Simulation summary

With r2SCAN with HSE06 band edges, we obtain for Zn on Ba's site in BaZnP2O7 [P-1] a (0/+1) charge transition level above the VBM of 1.19 eV, a (0/+1) charge transition level below the CBM of 5.32 eV, a (−1/0) charge transition level above the VBM of 4.70 eV, a (−1/0) charge transition level below the CBM of 1.80 eV, a (−2/−1) charge transition level above the VBM of 5.32 eV and a (−2/−1) charge transition level below the CBM of 1.19 eV. With DD-RSH-CAM, we obtain for the point defect Ga_In in cubic In3GaO6 [Ia-3] a (0/+2) charge transition level above the VBM of 1.55 eV and a (0/+2) charge transition level below the CBM of 2.27 eV. Calculations on the point defect Sn_Bi in tetragonal ErBi2O4Cl [P4/mmm] with HSE (remark: 4f levels left out) yield a (0/+1) charge transition level above the VBM of 1.29 eV, a (0/+1) charge transition level below the CBM of 1.16 eV, a (−1/0) charge transition level above the VBM of 1.72 eV and a (−1/0) charge transition level below the CBM of 0.73 eV. Calculations on interstitial H in Ag2MgGeS4 [I-4] with r2SCAN with HSE06 band edges yield a (−1/+1) charge transition level above the VBM of 1.82 eV and a (−1/+1) charge transition level below the CBM of 0.60 eV. Calculations on the (V_Hf–W_Hf) defect complex in monoclinic HfO2 with PBE0 (remark: W_Hf–v_Hf can rearrange into a lower defect) yield a (−3/−2) charge transition level above the VBM of 4.32 eV. Calculations on O vacancy in Bi12SiO20 [I23] (site 8c at 0.41 0.41 0.41) with DD-RSH-CAM (remark: further charges may be stable) yield a (+1/+2) charge transition level above the VBM of 3.89 eV, a (+1/+2) charge transition level below the CBM of 0.38 eV, a (0/+1) charge transition level above the VBM of 4.04 eV and a (0/+1) charge transition level below the CBM of 0.23 eV. Calculations on the (V_Ga–V_As) defect complex in ZB GaAs with r²SCAN yield a (0/+1) charge transition level above the VBM of 0.03 eV and a (−2/0) charge transition level above the VBM of 0.51 eV. Calculations on F on S's site in Sc4SeS5 [C2/m] (site 4i at 0.34 0 0.67) with HSE yield a (0/+1) charge transition level above the VBM of 0.97 eV and a (0/+1) charge transition level below the CBM of 0.02 eV. With HSE, we obtain for the point defect H_i in triclinic DyPSe3S [P-1] (remark: 4f levels left out) a (−1/+1) charge transition level above the VBM of 1.61 eV and a (−1/+1) charge transition level below the CBM of 0.52 eV. With r2SCAN with HSE06 band edges, we obtain for the point defect Mo_As in orthorhombic SrAgAsO4 [Cmcm] (remark: further charges may be stable) a (0/+1) charge transition level above the VBM of 2.60 eV and a (0/+1) charge transition level below the CBM of 0.52 eV. Calculations on the (V_B–C_N) defect complex in h-BN with HSE (remark: C_N–v_B(+2) can rearrange into a lower defect; C_N–v_B(+1) can rearrange into a lower defect; C_N–v_B can rearrange into a lower defect) yield a (+1/+2) charge transition level above the VBM of 2.22 eV and a (+1/+2) charge transition level below the CBM of 3.33 eV. With r2SCAN with HSE06 band edges, we obtain for the point defect O_i in monoclinic Ca4Si2O7F2 [P21/c] a (+1/+2) charge transition level above the VBM of 0.28 eV, a (+1/+2) charge transition level below the CBM of 6.17 eV, a (0/+1) charge transition level above the VBM of 1.00 eV, a (0/+1) charge transition level below the CBM of 5.45 eV, a (−2/0) charge transition level above the VBM of 2.86 eV and a (−2/0) charge transition level below the CBM of 3.59 eV.